Simulation summary

Calculations on C10H18O4Pb (No. 2) with r2SCAN+rVV10 yield an elastic constant (C45) of -0.7 GPa, an elastic constant (C46) of 1.1 GPa and an elastic constant (C56) of -0.3 GPa. With DFT (r2SCAN), we obtain for MnIr2 (Cm) an elastic constant (C11) of 453 GPa, an elastic constant (C12) of 138 GPa, an elastic constant (C13) of 171 GPa, an elastic constant (C22) of 487 GPa, an elastic constant (C23) of 146 GPa and an elastic constant (C33) of 421 GPa. Calculations on NiCoTe6 (No. 148) with DFT (r2SCAN) yield an elastic constant (C15) of 1.2 GPa. Calculations on CoNi2Zn3 (No. 65) with DFT (r2SCAN) yield an elastic constant (C44) of 119 GPa, an elastic constant (C55) of 123 GPa and an elastic constant (C66) of 74.5 GPa. With DFT (r2SCAN), we obtain for CaSbAsO6 (No. 163) an elastic constant (C11) of 292 GPa, an elastic constant (C12) of 126 GPa, an elastic constant (C13) of 58.4 GPa, an elastic constant (C33) of 131 GPa, an elastic constant (C44) of 50.8 GPa and an elastic constant (C15) of 16.5 GPa.